Compound	Symmetry	System	Theory	Remark	Result	measured
LaNi<sub>5</sub>Ga<sub>2</sub>	Immm	-	r2SCAN	-	R(450 nm) 54 %; R(550 nm) 59 %; R(633 nm) 65 %; R(650 nm) 65 %	-
Ti2V4C5	C2/m	-	r2SCAN	-	calculated band gap 0.00 eV	-
silver(III) oxide	Fdd2	-	r2SCAN	-	maximum directional lattice thermal conductivity at room temperature from the Boltzmann transport equation with r2SCAN 33.46 W/(m·K)	-
Pt<sub>2</sub>PdSn	P4/mmm	-	r2SCAN	-	ρλ along the worst axis 55.0 ×10⁻¹⁶ Ω m²	-
Cs<sub>2</sub>NaCuF<sub>6</sub>	Fm-3m	-	r2SCAN	-	magnetization M 0.00 μB/atom	-
2H-MoS2	P63/mmc	Ti on Mo's site next to a vacancy of S	HSE06	-	ε(0/−) − E<sub>v</sub> 0.19 eV; E<sub>c</sub> − ε(0/−) 1.24 eV; ε(−/2−) − E<sub>v</sub> 0.73 eV; E<sub>c</sub> − ε(−/2−) 0.71 eV	-
BaYMnO4	Pnma	-	r2SCAN+U	-	magnetization M 0.00 μB/atom	-
stannite Cu2ZnSiTe4	I-42m	+1.6% biaxial strain in the (001) plane	optB88-vdW	-	elastic strain energy 2.729 meV/atom; average in-plane stress (tensile positive) 0.892 GPa	-
MgNiO3	R-3	holes	r2SCAN+U with spin–orbit coupling	-	600 K Seebeck coefficient when doped to 1e+18 carriers per cubic centimeter 874 μV/K; 600 K Seebeck coefficient when doped to 1e+19 carriers per cubic centimeter 676 μV/K; 600 K Seebeck coefficient when doped to 1e+20 carriers per cubic centimeter 478 μV/K; 600 K Seebeck coefficient when doped to 1e+21 carriers per cubic centimeter 280 μV/K	-
trigonal yttrium oxysulfide	-	O<sub>i</sub> center	HSE06	further charges may be stable	ε(2+/0) − E<sub>v</sub> 0.25 eV; E<sub>c</sub> − ε(2+/0) 3.89 eV; ε(0/2−) − E<sub>v</sub> 1.77 eV; E<sub>c</sub> − ε(0/2−) 2.37 eV	-
tetragonal spinel copper chromite	-	-	r2SCAN+U shifted to the HSE06 gap	-	long-wavelength refractive index 2.47; electronic contribution to the dielectric constant 6.10; refractive index n (λ = 589 nm) 2.97; Δn(λ → ∞) 0.133; birefringence (λ = 589 nm) 0.494; E<sub>onset</sub> (direct absorption, α = 1/μm) 2.29 eV	-
L12 PdCu<sub>3</sub>	-	external pressure of 3 GPa	HSE06	-	calculated band gap 0.00 eV	PdCu3 (Fm-3m) at ambient pressure: band gap 0 eV (a metal, no gap)
BaSiTeO<sub>6</sub>	P312	at a temperature of 300 K	r2SCAN	-	v<sub>median</sub> of heat carriers along the axis of largest κ 2.2 km s⁻¹; median lifetime of heat-carrying phonons along the direction of highest thermal conductivity 10 ps	-
LaGaAl<sub>3</sub>	I4mm	-	r2SCAN	-	lanthanum 5d density of states at the Fermi energy per eV per lanthanum atom 0.79; lanthanum 4f density of states at the Fermi energy per eV per lanthanum atom 0.17; gallium 4s density of states at the Fermi energy per eV per gallium atom 0.14; gallium 4p density of states at the Fermi energy per eV per gallium atom 0.29; aluminum 3p density of states at the Fermi energy per eV per aluminum atom 0.23	-
Ge<sub>2</sub>SeTe	Pmm2	-	optPBE-vdW	-	lowest ω<sub>opt</sub>(Γ) (< 0 if imaginary) -78.97 cm^-1	-
La<sub>2</sub>FeCuC	P4/mmm	-	r2SCAN	-	optical absorption per unit volume of a small spherical particle in water between 400 and 700 nm 19 μm²/μm³; optical absorption per unit volume of a small spherical particle in water between 700 and 1350 nm 7.0 μm²/μm³	-
Ac<sub>2</sub>MgIrO<sub>6</sub>	P2<sub>1</sub>/c	-	r2SCAN	-	magnetic moment at the Ir site 0.46 μB	-
YbIr	-	(110) slab, ~12 Å thick, outermost Ir replaced by Ag	LDA	-	WF 3.62 eV	-
Pd<sub>3</sub>Ag<sub>2</sub>Au<sub>6</sub>	C2/m	-	r2SCAN	-	avg. Bader charge (Pd) 0.03 e; avg. Bader charge (Ag) 0.27 e; avg. Bader charge (Au) -0.11 e	-
Sr<sub>6</sub>IrAg	P-31c	-	r2SCAN	metallic, and in good metals electrons carry most of the heat	Pugh's ratio B/G 1.99; longitudinal speed of sound 2.71 km s⁻¹; v<sub>t</sub> 1.49 km s⁻¹; Debye sound velocity v<sub>D</sub> 1.66 km s⁻¹; Debye temperature θ<sub>D</sub> 139 K; minimum lattice contribution to the thermal conductivity 0.25 W/(m·K)	-
Ag<sub>2</sub>Ga<sub>2</sub>SeS<sub>3</sub>	C2	-	PBEsol, with HSE06's band energies	-	ambipolar electron-hole mobility 101 cm² V⁻¹ s⁻¹	-
BaZn<sub>2</sub>Sb<sub>2</sub>	Pnma	gap: HSE06	Meep, on r2SCAN with the gap of HSE06	-	mask-induced best-focus difference between two pitches 13.8 nm; image contrast of the mask's dense lines 92.7 %	-
Ga<sub>2</sub>Sn<sub>2</sub>S<sub>5</sub>	Pna2<sub>1</sub>	-	B3LYP	-	calculated band gap 3.03 eV	Ga2Sn2S5 (orthorhombic): band gap 2.14 eV
Nb4Cr3Cu3	P-3m1	-	r2SCAN	-	mass density 8.10 g cm⁻³; decomposition energy ΔE<sub>d</sub> (compound minus competing phases) 79 meV/atom; E<sub>coh</sub> 4.72 eV atom⁻¹; electronic DOS g(E<sub>F</sub>) 0.47 per eV per atom	-
MnCr<sub>2</sub>F<sub>8</sub>	I-42m	at a temperature of 600 K	r2SCAN+U	-	lattice thermal conductivity κ<sub>L</sub> of an individual 100 nm crystallite along the a axis 2.8 W/(m·K); intragranular κ<sub>lat</sub> along the b axis (grain size 100 nm) 2.8 W/(m·K); κ<sub>L</sub> ∥ c (within one 100 nm grain) 1.5 W/(m·K)	-
Mg<sub>2</sub>OsH<sub>6</sub>	Fm-3m	electrons as charge carriers	r2SCAN with spin–orbit coupling	-	900 K Seebeck coefficient when doped to 1e+18 carriers per cubic centimeter -734 μV/K; 900 K Seebeck coefficient when doped to 1e+19 carriers per cubic centimeter -535 μV/K; 900 K Seebeck coefficient when doped to 1e+20 carriers per cubic centimeter -338 μV/K; 900 K Seebeck coefficient when doped to 1e+21 carriers per cubic centimeter -151 μV/K	-
Fe<sub>2</sub>SBr<sub>2</sub>	Cm	-	r2SCAN+rVV10	-	mass density 4.88 g cm⁻³; E<sub>coh</sub> 3.80 eV atom⁻¹	-
Sc<sub>2</sub>SiS	Cmcm	-	r2SCAN	-	unscreened plasma energy of the conduction electrons 3.04 eV; lowest bare plasma energy over all polarisations 2.67 eV; lowest plasmon energy 18.08 eV; fraction of incident sunlight absorbed by an opaque specimen 53 %; VLT (10 nm film) 42 %; energy width ΔE of the hyperbolic window 0.00 eV	-
La<sub>2</sub>Pd<sub>4</sub>P<sub>3</sub>	I-4m2	-	r2SCAN	-	C11 209 GPa; C12 82.9 GPa; C13 86.5 GPa; C33 214 GPa; C44 43.3 GPa; C66 42.0 GPa	-
Fm-3m Al(110) on Pmmn RuB2(100), fit 3	-	-	r2SCAN+rVV10	-	W<sub>sep</sub> 2.60 J/m²; minimum interfacial distance 2.20 angstrom; work function difference (film minus the substrate) -0.950 eV	-
Cu<sub>2</sub>HgSiSTe<sub>2</sub>Se	Cm	-	r2SCAN	-	cell volume per atom 24.5 Å³/atom	-
HfPt	Pnma	-	r2SCAN	-	CIELAB lightness L* 75; CIELAB a* (+ red, − green) -3; b* (CIELAB color) 4; CIELAB chroma C* 5	-